Calculated properties

monoclinic CaOsBr6 (C2/m) was studied in r²SCAN+rVV10 shifted to the HSE06 gap, where its refractive index at 589 nm (along b) equals 2.20, its refractive index at 589 nm (at 51° from c) equals 2.20 and its refractive index at 589 nm (at 30° from a) equals 2.33.
Within r²SCAN shifted to the HSE06 gap + SOC, monoclinic TlPb2YCl8 (P2/m) is found to have a refractive index at 589 nm (at 20° from c) of 1.98, a refractive index at 589 nm (at 20° from a) of 2.01 and a refractive index at 589 nm (along b) of 2.05.
Within r²SCAN shifted to the HSE06 gap, KBi4F13 (I-4) is found to have a refractive index at 589 nm (across c) of 1.77 and a refractive index at 589 nm (along c) of 1.78.
Within r²SCAN+rVV10 shifted to the HSE06 gap, monoclinic C6H8NO3P (P2_1) is found to have a refractive index at 589 nm (nearly perpendicular to the bc plane) of 1.60, a refractive index at 589 nm (along b) of 1.77 and a refractive index at 589 nm (at 4° from c) of 1.86.
Within r²SCAN shifted to the HSE06 gap, CeCuMgS3 (P21/m) is found to have a refractive index at 589 nm (at 3° from b) of 2.14, a refractive index at 589 nm (at 37° from a) of 2.56 and a refractive index at 589 nm (at 23° from c) of 2.70.
Within r²SCAN shifted to the HSE06 gap, SrUO2N (I4/mcm) is found to have a refractive index at 589 nm (across c) of 2.10 and a refractive index at 589 nm (along c) of 2.51.
palmierite (K2Pb(SO4)2) was studied in r²SCAN shifted to the HSE06 gap, where its refractive index at 589 nm (across c) equals 1.74 and its refractive index at 589 nm (along c) equals 1.73. In experiments on it, the refractive index is 1.712 (palmierite, at 589 nm, in the basal plane) and the refractive index is 1.68 (palmierite, at 589 nm, along c).
Within r²SCAN shifted to the HSE06 gap, rhombohedral NaMn2Cr3S8 (R3m) is found to have a refractive index at 589 nm (across c) of 3.22 and a refractive index at 589 nm (along c) of 3.10.
Within r²SCAN shifted to the HSE06 gap, Na2EuSiO4 (I-42m) is found to have a refractive index at 589 nm (across c) of 1.69 and a refractive index at 589 nm (along c) of 1.72.
Within r²SCAN+rVV10 shifted to the HSE06 gap, Sr2CaAs2 (P-3m1) is found to have a refractive index at 589 nm (across c) of 3.80 and a refractive index at 589 nm (along c) of 3.28.
triclinic Tl2PbCuF6 (P-1) was studied in r²SCAN shifted to the HSE06 gap, where its refractive index at 589 nm (nearly perpendicular to the ab plane) equals 1.76, its refractive index at 589 nm (at 34° from a) equals 1.82 and its refractive index at 589 nm (at 34° from b) equals 1.82.
C22H32N2O11 (P1) was studied in r²SCAN+rVV10 shifted to the HSE06 gap, where its refractive index at 589 nm (at 3° from b) equals 1.62, its refractive index at 589 nm (at 29° from a) equals 1.68 and its refractive index at 589 nm (at 24° from c) equals 1.72.
triclinic Gd2Zn(SO4)2(TeO3)2 (P-1) was studied in r²SCAN shifted to the HSE06 gap, where its refractive index at 589 nm (at 31° from c) equals 1.78, its refractive index at 589 nm (at 55° from b) equals 1.84 and its refractive index at 589 nm (at 21° from a) equals 1.86.
Within r²SCAN+rVV10 shifted to the HSE06 gap, triclinic C12H16CdN2O10 (P-1) is found to have a refractive index at 589 nm (at 24° from b) of 1.53, a refractive index at 589 nm (at 18° from c) of 1.89 and a refractive index at 589 nm (at 19° from a) of 1.93.
orthorhombic CaY2O4 (Cmcm) was studied in r²SCAN shifted to the HSE06 gap, where its refractive index at 589 nm (along a) equals 1.96, its refractive index at 589 nm (along b) equals 1.95 and its refractive index at 589 nm (along c) equals 1.89.
Within r²SCAN+rVV10 shifted to the HSE06 gap, rhombohedral RbLi2YCl6 (R-3) is found to have a refractive index at 589 nm (across c) of 1.63 and a refractive index at 589 nm (along c) of 1.62.
Within r²SCAN shifted to the HSE06 gap, monoclinic K3Ag2ZnF9 (C2/m) is found to have a refractive index at 589 nm (at 16° from c) of 0.32, a refractive index at 589 nm (at 15° from a) of 0.16 and a refractive index at 589 nm (along b) of 0.22.
monoclinic ZnBe2Te3 (Cc) was studied in r²SCAN shifted to the HSE06 gap + SOC, where its refractive index at 589 nm (at 17° from c) equals 2.83, its refractive index at 589 nm (along b) equals 2.85 and its refractive index at 589 nm (at 36° from a) equals 2.86.
Within r²SCAN+U shifted to the HSE06 gap, Ba3Sr5Mo8O24 (P222) is found to have a refractive index at 589 nm (along a) of 1.36, a refractive index at 589 nm (along b) of 2.70 and a refractive index at 589 nm (along c) of 2.72.
Within r²SCAN+rVV10 shifted to the HSE06 gap, monoclinic SiTe2 (P2_1/c) is found to have a refractive index at 589 nm (at 36° from a) of 3.26, a refractive index at 589 nm (along b) of 3.36 and a refractive index at 589 nm (at 42° from c) of 3.50.
Within r²SCAN+rVV10 shifted to the HSE06 gap, C13H13NO2S (P-1) is found to have a refractive index at 589 nm (at 16° from a) of 1.56, a refractive index at 589 nm (at 34° from b) of 1.86 and a refractive index at 589 nm (at 47° from c) of 2.22.
orthorhombic SrNb2S4 (Pbcm) was studied in r²SCAN shifted to the HSE06 gap, where its refractive index at 589 nm (along a) equals 5.33, its refractive index at 589 nm (along b) equals 3.27 and its refractive index at 589 nm (along c) equals 5.09.
monoclinic Y3PO3 (C2/m) was studied in r²SCAN shifted to the HSE06 gap, where its refractive index at 589 nm (at 13° from a) equals 2.49, its refractive index at 589 nm (at 42° from c) equals 2.61 and its refractive index at 589 nm (along b) equals 3.20.
Within r²SCAN+rVV10 shifted to the HSE06 gap, monoclinic Cs4Sb2O5 (Cm) is found to have a refractive index at 589 nm (at 19° from a) of 1.84, a refractive index at 589 nm (along b) of 1.91 and a refractive index at 589 nm (at 29° from c) of 1.91.
Within r²SCAN+rVV10 shifted to the HSE06 gap, rhombohedral AlTe (R-3m) is found to have a refractive index at 589 nm (across c) of 3.06 and a refractive index at 589 nm (along c) of 2.95.
Within r²SCAN shifted to the HSE06 gap, Ca3Ga2P4 (C2/c) is found to have a refractive index at 589 nm (at 41° from c) of 3.15, a refractive index at 589 nm (at 40° from a) of 3.35 and a refractive index at 589 nm (along b) of 3.45.
monoclinic AgNpO4 (P2_1/c) was studied in r²SCAN shifted to the HSE06 gap, where its refractive index at 589 nm (at 32° from a) equals 2.61, its refractive index at 589 nm (along b) equals 2.64 and its refractive index at 589 nm (at 51° from c) equals 3.52.
Within r²SCAN shifted to the HSE06 gap, Sr4Hf3O10 (I4/mmm) is found to have a refractive index at 589 nm (across c) of 1.95 and a refractive index at 589 nm (along c) of 1.96.
BaLa4Cr4TiO15 (C2/c) was studied in r²SCAN+U shifted to the HSE06 gap, where its refractive index at 589 nm (at 17° from a) equals 2.27, its refractive index at 589 nm (at 51° from c) equals 2.30 and its refractive index at 589 nm (along b) equals 2.31.
monoclinic LiTlZnTe2 (C2/m) was studied in r²SCAN+rVV10 shifted to the HSE06 gap, where its refractive index at 589 nm (along a) equals 3.22, its refractive index at 589 nm (along b) equals 3.46 and its refractive index at 589 nm (perpendicular to the ab plane) equals 3.63.
Within r²SCAN shifted to the HSE06 gap, K2Li(NH2)3 (P42/m) is found to have a refractive index at 589 nm (across c) of 1.61 and a refractive index at 589 nm (along c) of 1.59.
orthorhombic BiAl2SbO8 (Cmmm) was studied in r²SCAN shifted to the HSE06 gap, where its refractive index at 589 nm (along a) equals 2.26, its refractive index at 589 nm (along b) equals 2.02 and its refractive index at 589 nm (along c) equals 2.08.